Simulation summary

At the r2SCAN level, Li9In2N5 (space group P-1) shows a modulus of elasticity in shear of 48 GPa and a Young modulus of 120 GPa.